Simulation summary

With r²SCAN, we obtain for Pd1 Y1 in Cmcm, No. 63 a theoretical band gap of 0.00 eV.